Calculated properties

trizinc tellurate in #146
functional: r²SCAN
remark: signs depend on the cell's orientation
bare electronic contribution to r$_{33}$: -0.24 pm/V
bare electronic contribution to r$_{13}$: -0.17 pm/V
bare electronic contribution to r$_{11}$: 0.43 pm/V
bare electronic contribution to r$_{22}$: 0.06 pm/V
bare electronic contribution to r$_{51}$: -0.18 pm/V
bare electronic contribution to r$_{41}$: 0.00 pm/V

Zn3WN4 in I-42m
functional: r²SCAN
remark: signs depend on the cell's orientation
bare electronic contribution to r$_{41}$: 2.13 pm/V
bare electronic contribution to r$_{63}$: 2.15 pm/V

Y$_2$Ag$_2$Se$_3$S in #8
functional: r²SCAN
remark: signs depend on the cell's orientation
bare electronic contribution to r$_{33}$: -0.80 pm/V
bare electronic contribution to r$_{11}$: 0.62 pm/V
bare electronic contribution to r$_{42}$: 0.13 pm/V
bare electronic contribution to r$_{53}$: -0.34 pm/V
bare electronic contribution to r$_{23}$: 0.11 pm/V
bare electronic contribution to r$_{31}$: -0.37 pm/V

I-copper tungsten sulfide
functional: r2SCAN and r2SCAN+rVV10
remark: signs depend on the cell's orientation
bare electronic contribution to r$_{41}$: -3.08 pm/V
bare electronic contribution to r$_{63}$: -2.13 pm/V